Simulation summary

We ran r2SCAN+U shifted to the HSE06 gap on Na3Ni3IO8 (space group R-3m, No. 166) and found that its calculated onset above band gap is 0.91 eV, its onset of direct absorption at 10 per μm is 5.19 eV, its direct absorption at 589 nm is 0.00 per μm and its efficiency of an ideal solar cell 0.5 μm thick by direct absorption is 3.4 %.

We ran r2SCAN+rVV10 on Sr2Ge2Bi (space group Cmmm, No. 65) and found that its states at the Fermi level per eV per atom of its element (Sr 4d) is 0.31, its states at the Fermi level per eV per atom of its element (Ge 4s) is 0.040, its states at the Fermi level per eV per atom of its element (Ge 4p) is 0.31, its states at the Fermi level per eV per atom of its element (Bi 6s) is 0.033 and its states at the Fermi level per eV per atom of its element (Bi 6p) is 0.51.

When Hf2ZnAl5 (space group Pbam, No. 55) is calculated with r²SCAN, the resistivity times mean free path along worst axis is 15.4 ×10⁻¹⁶ Ω m².

When Fe3Co2Al3 (space group R3m, No. 160) (at 12 GPa) is calculated with BEEF-vdW, the density of states within about 0.2 eV of the Fermi level is 0.589 states/eV per atom, the spin polarisation near the Fermi level is 35.82 % and the largest spin moment on one atom is 2.360 μB.

We ran HSE06 on an oxygen–hafnium divacancy (V_O–V_Hf) in zircon-type HfSiO4 (remark: the host may rearrange around v_Hf–v_O(+3); v_Hf–v_O(+3) may not be converged) and found that its net spin moment (charge +3) is 1 μB.

When apatite-type Cd5(PO4)3Cl is calculated with r²SCAN (remark: has imaginary modes), the most imaginary phonon frequency is -14 cm-1 and the highest phonon frequency is 1128 cm-1.

When KZnB3O6 (space group P-1, No. 2) (calculated at 300 K) is calculated with r²SCAN, the median speed (heat carriers along the worst direction) is 1.6 km/s.

When Na3LiPu2Se6 (space group C2/m, No. 12) is calculated with r2SCAN+rVV10, the energy above hull is 12 meV/atom, the cohesive energy is 3.91 eV/atom, the density is 5.79 g/cm³ and the formation energy with spin-orbit coupling is -1.540 eV/atom.

We ran r2SCAN+U on CaMn(PO4)2 (space group P-3) and found that its electron effective mass is 13.00 m_e.

When Imma BaAg2(011) on Pnma LaGaO3(100) is calculated with r2SCAN+rVV10, the shortest distance across is 2.46 Å and the interface dipole is -1.35 eV.

We ran r²SCAN on La3Pt6Zn2 (space group Im-3m) and found that its mean Bader basin volume (La) is 23.9 Å³, its mean Bader basin volume (Pt) is 21.1 Å³ and its mean Bader basin volume (Zn) is 13.9 Å³.

When Ti2CoAg (space group P4/mmm, No. 123) is calculated with r²SCAN, the magnetisation is 0.39 T and the spin polarisation at Fermi level is 40 %.